Calculated properties

orthorhombic Ba$_3$Au$_4$Al$_4$ (Cmcm) by r²SCAN → energy above hull 8 meV/atom, cohesive energy 3.79 eV/atom, states at Fermi level 0.43 per eV per atom, unenhanced Sommerfeld coefficient 11.2 mJ/(mol K²), density 7.75 g/cm³, formation energy with spin-orbit coupling -0.712 eV/atom
hexagonal LaNi$_3$Ga$_2$ (P6/mmm) by r²SCAN → energy above hull 7 meV/atom, cohesive energy 4.43 eV/atom, states at Fermi level 0.54 per eV per atom, unenhanced Sommerfeld coefficient 7.68 mJ/(mol K²), density 8.10 g/cm³
tetragonal RhZnGa$_4$ (I4/mcm) by r²SCAN → energy above hull 29 meV/atom, cohesive energy 3.33 eV/atom, states at Fermi level 0.38 per eV per atom, unenhanced Sommerfeld coefficient 5.40 mJ/(mol K²), density 7.63 g/cm³
hexagonal Y$_2$ZnC (P6$_3$/mmc) by r²SCAN → energy above hull 121 meV/atom, cohesive energy 4.65 eV/atom, states at Fermi level 0.20 per eV per atom, unenhanced Sommerfeld coefficient 1.88 mJ/(mol K²), density 5.01 g/cm³
tetragonal Sc$_2$IrPd (P4/mmm) by r²SCAN → energy above hull 17 meV/atom, cohesive energy 5.84 eV/atom, states at Fermi level 0.47 per eV per atom, unenhanced Sommerfeld coefficient 4.40 mJ/(mol K²), density 9.38 g/cm³, formation energy with spin-orbit coupling -1.013 eV/atom
orthorhombic Ca$_2$Au$_3$Ga$_5$ (Cmc2$_1$) by r²SCAN → energy above hull 19 meV/atom, cohesive energy 3.43 eV/atom, states at Fermi level 0.34 per eV per atom, unenhanced Sommerfeld coefficient 8.1 mJ/(mol K²), density 8.77 g/cm³, formation energy with spin-orbit coupling -0.586 eV/atom
tetragonal MgAg$_4$Zn$_2$ (I4/mmm) by r²SCAN → energy above hull 77 meV/atom, cohesive energy 2.33 eV/atom, states at Fermi level 0.31 per eV per atom, unenhanced Sommerfeld coefficient 5.11 mJ/(mol K²), density 8.06 g/cm³
tetragonal CaNbRh (P4/nmm) by r2SCAN+rVV10 → energy above hull 44 meV/atom, cohesive energy 5.24 eV/atom, states at Fermi level 0.53 per eV per atom, unenhanced Sommerfeld coefficient 3.78 mJ/(mol K²), density 6.17 g/cm³
orthorhombic CuTiSnS$_4$ (Imma) by r²SCAN → energy above hull 21 meV/atom, cohesive energy 4.27 eV/atom, states at Fermi level 0.28 per eV per atom, unenhanced Sommerfeld coefficient 4.69 mJ/(mol K²), density 4.35 g/cm³, formation energy with spin-orbit coupling -0.891 eV/atom
tetragonal Sr$_3$ScIn$_4$ (P4/mmm) by r²SCAN → energy above hull 45 meV/atom, cohesive energy 2.89 eV/atom, states at Fermi level 0.56 per eV per atom, unenhanced Sommerfeld coefficient 10.56 mJ/(mol K²), density 5.28 g/cm³
orthorhombic PtCu$_5$Al$_2$ (Pbam) by r²SCAN → energy above hull 49 meV/atom, cohesive energy 4.38 eV/atom, states at Fermi level 0.32 per eV per atom, unenhanced Sommerfeld coefficient 6.08 mJ/(mol K²), density 9.35 g/cm³, formation energy with spin-orbit coupling -0.334 eV/atom
monoclinic La$_8$Ag$_2$Zn (C2/m) by r²SCAN → energy above hull 10 meV/atom, cohesive energy 3.67 eV/atom, states at Fermi level 1.12 per eV per atom, unenhanced Sommerfeld coefficient 29.0 mJ/(mol K²), density 6.65 g/cm³
CrNiPd3 (C2/c) by r²SCAN → energy above hull 72 meV/atom, cohesive energy 4.14 eV/atom, states at Fermi level 1.01 per eV per atom, unenhanced Sommerfeld coefficient 11.95 mJ/(mol K²), density 10.18 g/cm³
monoclinic Tl$_2$Po$_5$ (C2/m) by r2SCAN+rVV10 → energy above hull 38 meV/atom, cohesive energy 2.51 eV/atom, states at Fermi level 0.40 per eV per atom, unenhanced Sommerfeld coefficient 6.65 mJ/(mol K²), density 9.26 g/cm³, formation energy with spin-orbit coupling -0.036 eV/atom
tetragonal HfPd$_4$Au$_4$ (I4/mmm) by r²SCAN → energy above hull 0.0 meV/atom, cohesive energy 4.51 eV/atom, states at Fermi level 0.20 per eV per atom, unenhanced Sommerfeld coefficient 4.32 mJ/(mol K²), density 15.59 g/cm³, formation energy with spin-orbit coupling -0.468 eV/atom
rhombohedral Hf$_2$PS$_2$ (R$\bar{3}$m) by r2SCAN+rVV10 → energy above hull 37 meV/atom, cohesive energy 6.24 eV/atom, states at Fermi level 0.27 per eV per atom, unenhanced Sommerfeld coefficient 3.15 mJ/(mol K²), density 7.36 g/cm³, formation energy with spin-orbit coupling -1.625 eV/atom
rhombohedral Pa$_4$VO$_{10}$ (R$\bar{3}$m) by r²SCAN → energy above hull 66 meV/atom, cohesive energy 7.50 eV/atom, states at Fermi level 0.60 per eV per atom, unenhanced Sommerfeld coefficient 21.1 mJ/(mol K²), density 9.91 g/cm³, formation energy with spin-orbit coupling -3.615 eV/atom
orthorhombic Sr$_2$Au$_2$Bi (Immm) by r2SCAN+rVV10 → energy above hull 69 meV/atom, cohesive energy 3.62 eV/atom, states at Fermi level 0.38 per eV per atom, unenhanced Sommerfeld coefficient 4.45 mJ/(mol K²), density 9.22 g/cm³, formation energy with spin-orbit coupling -0.796 eV/atom
orthorhombic BaSr$_3$Cu$_2$Co$_2$O$_{12}$ (Cmm2) by r2SCAN+U → energy above hull 130 meV/atom, states at Fermi level 0.47 per eV per atom, unenhanced Sommerfeld coefficient 22.2 mJ/(mol K²), density 6.01 g/cm³
Sr2Ag3AlSn4 (P-4m2) by r²SCAN → energy above hull 4 meV/atom, cohesive energy 3.27 eV/atom, states at Fermi level 0.29 per eV per atom, unenhanced Sommerfeld coefficient 6.7 mJ/(mol K²), density 6.58 g/cm³, formation energy with spin-orbit coupling -0.384 eV/atom
monoclinic Sc$_5$PS$_5$ (C2/m) by r²SCAN → energy above hull 0.0 meV/atom, cohesive energy 5.62 eV/atom, states at Fermi level 0.30 per eV per atom, unenhanced Sommerfeld coefficient 7.8 mJ/(mol K²), density 3.25 g/cm³
MnRh2Pt3 (C2/c) by r²SCAN → energy above hull 60 meV/atom, cohesive energy 5.47 eV/atom, states at Fermi level 1.05 per eV per atom, unenhanced Sommerfeld coefficient 14.82 mJ/(mol K²), density 16.08 g/cm³, formation energy with spin-orbit coupling -0.277 eV/atom
NSr2Tl (Cmcm) by r2SCAN+rVV10 → energy above hull 0.0 meV/atom, cohesive energy 3.42 eV/atom, states at Fermi level 0.40 per eV per atom, unenhanced Sommerfeld coefficient 3.76 mJ/(mol K²), density 6.36 g/cm³, formation energy with spin-orbit coupling -0.690 eV/atom
monoclinic Zr$_4$Nb$_2$Al$_3$C$_3$ (C2/c) by r²SCAN → energy above hull 28 meV/atom, cohesive energy 6.49 eV/atom, states at Fermi level 0.35 per eV per atom, unenhanced Sommerfeld coefficient 9.8 mJ/(mol K²), density 5.68 g/cm³
cubic YScRh$_2$ (Fm$\bar{3}$m) by r²SCAN → energy above hull 42 meV/atom, cohesive energy 5.69 eV/atom, states at Fermi level 0.35 per eV per atom, unenhanced Sommerfeld coefficient 3.32 mJ/(mol K²), density 7.72 g/cm³
SrMgIr2Ga2 (P-3m1) by r²SCAN → energy above hull 23 meV/atom, cohesive energy 4.48 eV/atom, states at Fermi level 0.32 per eV per atom, unenhanced Sommerfeld coefficient 4.56 mJ/(mol K²), density 8.98 g/cm³, formation energy with spin-orbit coupling -0.561 eV/atom
tetragonal Y$_2$VPd$_9$ (P4/mmm) by r²SCAN → energy above hull 9 meV/atom, cohesive energy 4.82 eV/atom, states at Fermi level 0.36 per eV per atom, unenhanced Sommerfeld coefficient 10.1 mJ/(mol K²), density 10.09 g/cm³
rhombohedral Rb$_2$GaTe$_3$O$_{12}$ (R$\bar{3}$m) by r²SCAN → energy above hull 11 meV/atom, cohesive energy 3.86 eV/atom, states at Fermi level 0.33 per eV per atom, unenhanced Sommerfeld coefficient 13.9 mJ/(mol K²), density 5.25 g/cm³, formation energy with spin-orbit coupling -1.333 eV/atom
Sr3Ir2Ga9 (Immm) by r²SCAN → energy above hull 91 meV/atom, cohesive energy 3.73 eV/atom, states at Fermi level 0.30 per eV per atom, unenhanced Sommerfeld coefficient 9.9 mJ/(mol K²), density 7.40 g/cm³, formation energy with spin-orbit coupling -0.498 eV/atom
Gd2HgPb3 (Cmmm) by r²SCAN → energy above hull 0.0 meV/atom, cohesive energy 3.34 eV/atom, states at Fermi level 0.48 per eV per atom, unenhanced Sommerfeld coefficient 6.72 mJ/(mol K²), density 11.39 g/cm³, formation energy with spin-orbit coupling -0.547 eV/atom
orthorhombic Ca$_2$Cu$_3$In (Fmmm) by r²SCAN → energy above hull 144 meV/atom, cohesive energy 3.18 eV/atom, states at Fermi level 0.58 per eV per atom, unenhanced Sommerfeld coefficient 8.22 mJ/(mol K²), density 4.94 g/cm³
trigonal CrMnAlC (P$\bar{3}$m1) by r²SCAN → energy above hull 16 meV/atom, cohesive energy 4.63 eV/atom, states at Fermi level 0.41 per eV per atom, unenhanced Sommerfeld coefficient 3.84 mJ/(mol K²), density 5.48 g/cm³